Calculated properties

[PW91] CaSrO2 (R-3m, no. 166): cell volume V (hexagonal axes) = 189.5 Å³, number of formula units Z = 3, volume per atom = 15.79 Å³
[r2SCAN+SOC] Ga2Cu4ZrSc (P-6m2, no. 187): cell volume V = 121.0 Å³, number of atoms in the cell = 8